| Crystal | Symmetry | Case | Method | Result |
|---|---|---|---|---|
| ordered Ba$_{1.5}$Sr$_{0.5}$Zn | P4mm | - | r2SCAN+rVV10 | ρλ along the worst axis 46.3 ×10⁻¹⁶ Ω m² |
| MgF$_2$(100)/ZnSe(100) heterointerface | - | - | r2SCAN+rVV10 with HSE06 band edges | valence band offset ΔE$_v$ (positive if lower in ZnSe) -6.20 eV; conduction band offset ΔE$_c$ (positive if lower in ZnSe) 1.09 eV |
| Fm-3m Ag(111) on Pnma Ca2Ge(100) | - | - | r2SCAN+rVV10 | minimum atom–atom distance between film and substrate 2.69 Å; interfacial dipole 2.28 eV |
| Ba2MgB6O12 | R-3 | N on O's site, site 18f at 0.05 0.22 0.41 | HSE06 | (0/+1) defect level above the top of the valence band 0.46 eV; (0/+1) defect level below the bottom of the conduction band 6.73 eV; (-1/0) defect level above the top of the valence band 2.48 eV; (-1/0) defect level below the bottom of the conduction band 4.72 eV |
| Zr2Ni2Cu | Immm | - | r²SCAN | bulk modulus B 154 GPa |
| NaCaTeI | R3m | - | PBEsol | stiffness matrix element C13 13.55 GPa; stiffness matrix element C33 29.54 GPa; stiffness matrix element C44 10.84 GPa; polycrystalline Poisson's ratio ν (Hill average) 0.270; polycrystalline longitudinal sound velocity 3.056 km/s; polycrystalline transverse sound velocity 1.715 km/s |
| K$_2$Li$_2$SeTe | P4mm | - | HSE06 | softest optical mode frequency at q = 0 (negative if unstable) 79.91 1/cm |
| Sr$_2$MnO$_4$ | I4/mmm | - | r2SCAN+U | EFG tensor eigenvalue V$_{zz}$ for Sr -1.28 ×10²¹ V/m²; asymmetry parameter of the electric field gradient at Sr 0.01; modulus of the strontium nuclear quadrupole coupling e²Qq/h 9.42 MHz; highest Sr NQR frequency 1.57 MHz; EFG tensor eigenvalue V$_{zz}$ for Mn -3.67 ×10²¹ V/m²; asymmetry parameter of the electric field gradient at Mn 0.00 |